Compound	Space group	Method	Result
BaCuO2	P42/mmc	r²SCAN+U	rigidity modulus 52 GPa; Young's modulus of elasticity 136 GPa
Ruddlesden-Popper Sr2ZrO4	I4/mmm	DFT-r2SCAN	rigidity modulus 72.7 GPa; Young's modulus of elasticity 184 GPa; Poisson ratio (ν) 0.26; ρ_calc 5.07 g/cm³; bulk modulus B 129 GPa; universal elastic anisotropy index 0.26
BaAg2	P6/mmm	DFT (LDA)	rigidity modulus 18 GPa; Young's modulus of elasticity 48 GPa
Al₆YCa	Pmm2	DFT-r2SCAN	rigidity modulus 38.8 GPa; Young's modulus of elasticity 97.1 GPa; Poisson ratio (ν) 0.25; ρ_calc 2.98 g/cm³; bulk modulus B 64.3 GPa; universal elastic anisotropy index 0.57
In₂PtPd₃Y₂	P3m1	DFT-r2SCAN	rigidity modulus 35.6 GPa; Young's modulus of elasticity 96.8 GPa; Poisson ratio (ν) 0.36; ρ_calc 9.47 g/cm³; bulk modulus B 114 GPa; universal elastic anisotropy index 0.05
Sc2CrRh9	P4/mmm	DFT-r2SCAN	rigidity modulus 108 GPa; Young's modulus of elasticity 277 GPa; Poisson ratio (ν) 0.28; ρ_calc 10.3 g/cm³; bulk modulus B 214 GPa; universal elastic anisotropy index 0.59
Y6AgS4	Cmcm	DFT-r2SCAN	rigidity modulus 44.0 GPa; Young's modulus of elasticity 112 GPa; Poisson ratio (ν) 0.28; ρ_calc 5.01 g/cm³; bulk modulus B 83.5 GPa; universal elastic anisotropy index 0.41
BiInPt	F4̄3m	DFT-r2SCAN	rigidity modulus 22.0 GPa; Young's modulus of elasticity 61.4 GPa; Poisson ratio (ν) 0.39; ρ_calc 11.9 g/cm³; bulk modulus B 95.6 GPa; universal elastic anisotropy index 0.25